PBEsol+DMFT predicts that aluminum nickel sulfide (Al₃NiS₆) [#148] (at the lattice parameters of V₃NiS₆) has a coefficient of the T-linear term in the electronic heat capacity of 16.73 mJ/(mol K²).

r2SCAN gives Cu5Al [Amm2] a convex hull distance ΔE_hull of 37 meV/atom, a cohesive energy of the solid of 3.94 eV/atom, a DOS at EF of 0.26 per eV per atom, a bare Sommerfeld coefficient of 3.60 mJ/(mol K²) and a density ρ of 8.01 g/cm3.

r2SCAN predicts that barium palladium hydride (BaPd₃H₆) [#146] has a convex hull distance ΔE_hull of 21 meV/atom, a cohesive energy of the solid of 3.14 eV/atom, a DOS at EF of 0.20 per eV per atom, a bare Sommerfeld coefficient of 4.7 mJ/(mol K²) and a density ρ of 6.38 g/cm3.

r2SCAN predicts that intermetallic LaY₂Cu₄Ga₂ [#12] has a convex hull distance ΔE_hull of 51 meV/atom, a cohesive energy of the solid of 4.11 eV/atom, a DOS at EF of 0.73 per eV per atom, a bare Sommerfeld coefficient of 15.48 mJ/(mol K²) and a density ρ of 6.73 g/cm3.

r2SCAN gives intermetallic Sc₈IrZn₂ [#12] a convex hull distance ΔE_hull of 39 meV/atom, a cohesive energy of the solid of 4.22 eV/atom, a DOS at EF of 0.61 per eV per atom, a bare Sommerfeld coefficient of 15.7 mJ/(mol K²), a density ρ of 4.92 g/cm3 and an E_form (SOC) of -0.375 eV/atom.

r2SCAN predicts that melt-quenched amorphous Zr₆₀Ta₃₄Si₆ (remark: a learned potential made the glass) has an electronic density of states at the Fermi energy of 1 per eV per atom and a γ_band of 2.9 ×10⁻⁴ k_B/K per atom.

PBEsol+DMFT predicts that nickel copper selenide (Ni₂CuSe₆) [#12] (uniaxial [010] strain of -2%) has a coefficient of the T-linear term in the electronic heat capacity of 10.719 mJ/(mol K²).

r2SCAN predicts that intermetallic Pd₄CuAl₃ [#123] has a convex hull distance ΔE_hull of 31 meV/atom, a cohesive energy of the solid of 4.64 eV/atom, a DOS at EF of 0.32 per eV per atom, a bare Sommerfeld coefficient of 6.08 mJ/(mol K²) and a density ρ of 8.51 g/cm3.

r2SCAN gives NbVW4Mo2 [P-4m2] a convex hull distance ΔE_hull of 19 meV/atom, a cohesive energy of the solid of 6.86 eV/atom, a DOS at EF of 0.42 per eV per atom, a bare Sommerfeld coefficient of 7.84 mJ/(mol K²), a density ρ of 14.14 g/cm3 and an E_form (SOC) of -0.070 eV/atom.

r2SCAN gives intermetallic MgHfPd₂ [#225] a lowest zone-center optical phonon frequency (negative if imaginary) of 102.1 cm-1, a directionally averaged linear coefficient of thermal expansion (CTE) at room temperature of 11.20 ppm/K, a mean Gruneisen parameter ⟨γ⟩ (300 K) of 2.011, a CP(T = 300 K) of 98.60 J/(mol K) and a S(298.15 K) of 154.48 J/(mol K).

PBEsol+DMFT predicts that MoIr2Co [Ama2] (+3% uniaxial strain along [100], other dimensions held) has a coefficient of the T-linear term in the electronic heat capacity of 12.532 mJ/(mol K²).

r²SCAN+rVV10 predicts that amorphous Si66Zr19La15 oxynitride with 59% N (remark: a learned potential made the glass) has a vibrational entropy at room temperature of 1.80 k_B per atom and a zero-point vibrational energy of 93.2 meV/atom.

r2SCAN predicts that Y₈C₄O₃ [#12] has a convex hull distance ΔE_hull of 37 meV/atom, a cohesive energy of the solid of 6.41 eV/atom, a DOS at EF of 0.22 per eV per atom, a bare Sommerfeld coefficient of 8.0 mJ/(mol K²) and a density ρ of 5.39 g/cm3.

r2SCAN predicts that intermetallic La₂MgIn₅ [#139] has a convex hull distance ΔE_hull of 24 meV/atom, a cohesive energy of the solid of 3.24 eV/atom, a DOS at EF of 0.48 per eV per atom, a bare Sommerfeld coefficient of 9.04 mJ/(mol K²) and a density ρ of 6.77 g/cm3.

PBEsol+DMFT predicts that intermetallic Pd₂Ni [#139] (uniaxial [001] strain of +2%) has a coefficient of the T-linear term in the electronic heat capacity of 33.33 mJ/(mol K²).

r2SCAN predicts that intermetallic Mn₂Fe₃Al₃ [#71] has a heat capacity at constant volume (50 K) of 24.8 J/(mol K), a heat capacity at constant volume (100 K) of 90.4 J/(mol K), a heat capacity at constant volume (200 K) of 156.8 J/(mol K), a heat capacity at constant volume (298 K) of 178.4 J/(mol K), a heat capacity at constant volume (600 K) of 193.6 J/(mol K) and a heat capacity at constant volume (1000 K) of 197.6 J/(mol K).